DFT results

r²SCAN predicts that GaCrS₃ (space group No. 15) has a d_NN(Ga–S) of 2.25 Å and a d_NN(Cr–S) of 2.37 Å.
r2SCAN + spin-orbit coupling predicts that KCu₂IBrCl (space group No. 11) has a valence-band spin-splitting energy of 0.00 meV, a valence-band linear Rashba/Dresselhaus spin-splitting coefficient of 0.00 eV Å, a conduction-electron spin splitting of 0.00 meV and a coefficient α of the linear-in-k spin splitting in the conduction band of 0.00 eV Å.
r²SCAN gives Ni₁₄RhAu (space group No. 38) an electric field gradient V_zz at Rh of -2.04 ×10²¹ V/m².
r²SCAN predicts that Sr₄PdPt₃ (space group No. 25) has a DOS at E_F of 0.15 per eV per atom.
r²SCAN predicts that HfZr₃O₈ (space group No. 1) has a high-frequency dielectric constant ε_∞ of 4.96, an ionic dielectric constant of 19.8, a n of 2.23, a Δn of 0.064, a sub-gap reflectivity R of 0.144 and an electronic polarizability α_e of 18.5 Å³ per formula unit.
r2SCAN + spin-orbit coupling gives electrons in diaspore (AlO(OH)) (space group Pnma) a thermopower S with 1e+18 carriers/cm³ at 600 K of -469 μV K⁻¹, a thermopower S with 1e+19 carriers/cm³ at 600 K of -274 μV K⁻¹ and a thermopower S with 1e+20 carriers/cm³ at 600 K of -106 μV K⁻¹.
HSE06 gives HfMn₂Ni₉ (space group No. 123) (-1.5% [100] uniaxial strain) a calculated energy gap of 0.0 eV.
r2SCAN+rVV10 predicts that hexagonal WN(0001) grown on tetragonal Sn(101) has an ideal work of separation (W_sep) of 3.34 J/m², a d_min (film–substrate) of 2.82 Å and a contact potential V_c of 1.09 eV.